rev-vdW-DF2 predicts that SnHg3S4 (P-43m) has a unit cell volume of 224.8 Å³ and a number of atoms in the cell of 8.

rev-vdW-DF2 gives NCl (Fm-3m) a unit-cell volume of 99.77 Å³, a number of atoms in the cell of 8 and a volume per atom of 12.47 Å³.

HSE06 gives NbMoCu6 (P4/mmm) a unit-cell volume of 104.0 Å³ and a number of atoms in the cell of 8.

r²SCAN+rVV10 predicts that Ni2ZrGe2 (P4/nmm) has a cell volume (10 atoms) of 144.6 Å³.

r²SCAN+U+rVV10 gives GaVMo2O6 (R3) a unit-cell volume (hexagonal axes, Z = 3) of 326.4 Å³.

r²SCAN gives CuS3Br (Pmna) a conventional cell volume (20 atoms) of 453.4 Å³.

AM05 predicts that MgCuO2 (P-6m2) has a unit-cell volume of 43.92 Å³ and a number of formula units Z of 1.

MS2 predicts that body-centered cubic As has a cell volume V (2 atoms) of 35.70 Å³.

BEEF-vdW gives Zr4Ni (I4/m) a cell volume of 205.4 Å³, a number of formula units Z of 2 and a volume per atom of 20.54 Å³.

r²SCAN gives ZrSn2PtS8 (C2/m) a conventional cell volume (Z = 2) of 549.4 Å³.

Stillinger-Weber (force field) gives HgZnSe2 (P63mc) a unit cell volume of 202.2 Å³, a number of formula units Z of 2 and a volume per atom of 25.27 Å³.

PET-MAD-S 1.6 (machine-learned potential) predicts that FrAgF5 (C2/m) has a unit cell volume of 257.1 Å³ and a number of formula units Z of 2.